Calculated properties

crystal; space group; functional; result
YAgGa2Al2; P-3m1, No. 164; DFT (r2SCAN); "4p orbital population per Ga atom (occupied states) 2.4; Ga 4p-band center vs. E_F (occupied states) -3.60 eV; 3p orbital population per Al atom (occupied states) 2.2; Al 3p-band center vs. E_F (occupied states) -4.25 eV"
La2YAlC; P4/mmm, No. 123; DFT (r2SCAN); "5d orbital population per La atom (occupied states) 2.0; 4f orbital population per La atom (occupied states) 0.2; La 4f-band center vs. E_F (occupied states) -1.20 eV; 4d orbital population per Y atom (occupied states) 1.8; 3p orbital population per Al atom (occupied states) 2.5; Al 3p-band center vs. E_F (occupied states) -0.89 eV"
Pt9Al2Sn; P4/mmm; DFT (r2SCAN); "5d orbital population per Pt atom (occupied states) 9.0; Pt 5d-band center vs. E_F (occupied states) -3.53 eV; 3p orbital population per Al atom (occupied states) 2.1; Al 3p-band center vs. E_F (occupied states) -5.03 eV; 5s orbital population per Sn atom (occupied states) 1.5; Sn 5s-band center vs. E_F (occupied states) -7.84 eV"
Li2CdGeBr6; R3, No. 146; r2SCAN+rVV10; "4d orbital population per Cd atom (occupied states) 10; occupied Cd 4d band center relative to the valence band maximum -7.79 eV; 4s orbital population per Ge atom (occupied states) 2.0; occupied Ge 4s band center relative to the valence band maximum -5.93 eV; 4p orbital population per Ge atom (occupied states) 1.6; 4p orbital population per Br atom (occupied states) 5.5"
Sm2O2Te; I4/mmm, No. 139; DFT (r2SCAN); "5p orbital population per Te atom (occupied states) 4.8; occupied Te 5p band center relative to the valence band maximum -1.78 eV"
Li2EuHfF8; I-4, No. 82; DFT (r2SCAN); "5d orbital population per Eu atom (occupied states) 0.7; occupied Eu 5d band center relative to the valence band maximum -8.84 eV; 4f orbital population per Eu atom (occupied states) 7.0; occupied Eu 4f band center relative to the valence band maximum -0.05 eV; 5d orbital population per Hf atom (occupied states) 1.4; occupied Hf 5d band center relative to the valence band maximum -9.67 eV"
CaSc4Pd5; P4/mmm, No. 123; DFT (r2SCAN); "3d orbital population per Sc atom (occupied states) 1.7; Sc 3d-band center vs. E_F (occupied states) -2.47 eV; 4d orbital population per Pd atom (occupied states) 9.3; Pd 4d-band center vs. E_F (occupied states) -3.57 eV"
La2MgPt3Si4; P-4m2, No. 115; DFT (r2SCAN); "5d orbital population per La atom (occupied states) 2.3; La 5d-band center vs. E_F (occupied states) -2.76 eV; 4f orbital population per La atom (occupied states) 0.2; La 4f-band center vs. E_F (occupied states) -1.97 eV; 5d orbital population per Pt atom (occupied states) 8.9; Pt 5d-band center vs. E_F (occupied states) -4.14 eV"
3R-silver ferrite; -; r2SCAN+U; "4d orbital population per Ag atom (occupied states) 9.7; occupied Ag 4d band center relative to the valence band maximum -3.27 eV; 3d orbital population per Fe atom (occupied states) 5.6; occupied Fe 3d band center relative to the valence band maximum -6.26 eV; 2p orbital population per O atom (occupied states) 5.2; occupied O 2p band center relative to the valence band maximum -3.52 eV"
Pu2Br4F; R-3m, No. 166; r2SCAN+U; "6d orbital population per Pu atom (occupied states) 1.0; Pu 6d-band center vs. E_F (occupied states) -5.36 eV; 5f orbital population per Pu atom (occupied states) 5.6; Pu 5f-band center vs. E_F (occupied states) -1.40 eV; 4p orbital population per Br atom (occupied states) 5.3; Br 4p-band center vs. E_F (occupied states) -4.58 eV"
NaTl2NpBr6; P21/c; r2SCAN+U; "6s orbital population per Tl atom (occupied states) 2.0; occupied Tl 6s band center relative to the valence band maximum -4.16 eV; 6p orbital population per Tl atom (occupied states) 0.7; 6d orbital population per Np atom (occupied states) 1.7; 5f orbital population per Np atom (occupied states) 4.2; occupied Np 5f band center relative to the valence band maximum -0.31 eV"
ordered In0.25Ga0.75Te; P63mc, No. 186; r2SCAN+rVV10; "5s orbital population per In atom (occupied states) 1.1; occupied In 5s band center relative to the valence band maximum -6.13 eV; 5p orbital population per In atom (occupied states) 1.8; 4s orbital population per Ga atom (occupied states) 1.2; occupied Ga 4s band center relative to the valence band maximum -7.02 eV; 4p orbital population per Ga atom (occupied states) 1.9"